[OFR2] RhPtCuAl (Pmmm): unit cell volume = 52.83 Å³, number of formula units Z = 1